At the PBEsol+DMFT level, CaCo₂Sn₂ (I4/mmm, no. 139) shows an electronic heat capacity coefficient of 9.100 mJ/(mol K²). At the PBEsol+DMFT level, Zr₃VN₄ (Pmm2, no. 25) (in the Zr₃TiN₄ lattice) shows an electronic heat capacity coefficient of 14.424 mJ/(mol K²).